We ran HSE06 on AsBeNa [P4/nmm] and found that its cell volume is 103.2 Å³, its number of formula units Z is 2 and its volume per atom is 17.19 Å³.
When cubic HfO2 [Fm-3m] is calculated with SCAN, the cell volume (Z = 4) is 126.4 Å³.